Simulation summary

| Crystal | Theory | Equilibrium interfacial distance d0 [angstrom] |
|---|---|---|
| Pb(001) deposited on SrHfO3(001) | r2SCAN+rVV10 | 2.44 |
| Pd(111) deposited on anatase-structured TiO2(101) | r2SCAN+rVV10 | 1.99 |